1. Nb2N3 (P-4m2, no. 115): PBEsol unit cell volume 50.50 Å³, number of atoms in the cell 5
2. HfZrTa2V4Ge4 (I4mm, no. 107): HISS unit cell volume 374.3 Å³, number of atoms in the cell 24, volume per atom 15.59 Å³
3. LiMgCl3 (P3m1, no. 156): r2SCAN+rVV10 cell volume V 106.9 Å³, number of atoms in the cell 5, volume per atom 21.38 Å³
4. chalcopyrite ZnGeAs2 (I-42d, no. 122): SevenNet-0 (machine-learned potential) unit cell volume 376.7 Å³, number of formula units Z 4
5. Ba4Bi2O (I4/mmm): LDA unit cell volume 488.0 Å³, number of formula units Z 2, volume per atom 34.86 Å³
6. Ga2C (P-3m1, no. 164): HSE06 volume of the unit cell (Z = 1) 38.79 Å³
7. Y2TiN3 (P-3m1, no. 164): r2SCAN conventional cell volume (Z = 1) 76.02 Å³
8. LiNb2O5 (Cmcm, no. 63): r2SCAN unit cell volume (Z = 4) 400.6 Å³
9. θ-TaN (P-6m2, no. 187): SevenNet-0 (machine-learned potential) volume of the conventional unit cell (2 atoms) 21.89 Å³
10. Hf3N2 (C2/m, no. 12): PBE volume of the conventional unit cell 139.6 Å³, number of formula units Z 2
11. MgAg2Zn3 (P6/mmm): PET-OMat-S (machine-learned potential) volume of the conventional unit cell 105.9 Å³, number of formula units Z 1
12. Ta17Se3S4 (P4/nmm, no. 129): r2SCAN+rVV10 unit-cell volume 850.1 Å³, number of formula units Z 2
13. Li4SrN2 (I41/amd, no. 141): MACE-MPA-0 (machine-learned potential) volume of the conventional unit cell 389.7 Å³, number of atoms in the cell 28, volume per atom 13.92 Å³
14. Sr4Sn3Si (Pmm2, no. 25): r2SCAN unit-cell volume (8 atoms) 265.3 Å³
15. InB2AsSb2 (I-4m2, no. 119): LDA unit cell volume 252.6 Å³, number of atoms in the cell 12
16. La10RuAl3 (P63/mmc, no. 194): r2SCAN cell volume (Z = 2) 886.5 Å³
17. NaLi2WO3F3 (R3, no. 146): PET-MAD-S 1.6 (machine-learned potential) cell volume V (hexagonal axes, 30 atoms) 335.1 Å³
18. Co2NbV (P4/mmm, no. 123): PBEsol volume of the conventional unit cell 49.78 Å³, number of atoms in the cell 4
19. TaNbPd (P4/nmm, no. 129): AM05 unit cell volume (Z = 2) 99.17 Å³, volume per atom 16.53 Å³
20. Co2O(PO4) (I41/amd): r2SCAN+U cell volume V 347.2 Å³, number of atoms in the cell 32
21. HgAlInSe4 (C2, no. 5): PBEsol volume of the unit cell 380.0 Å³, number of atoms in the cell 14
22. Cu2Mn3Ti(PO4)6 (P1, no. 1): r2SCAN+U cell volume V (Z = 1) 427.3 Å³, volume per atom 11.87 Å³
23. B2 NiZn: MACE-MPA-0 (machine-learned potential) conventional cell volume (Z = 1) 24.14 Å³, volume per atom 12.07 Å³
24. Co2Pb3 (P-3m1, no. 164): PBEsol conventional cell volume (5 atoms) 98.91 Å³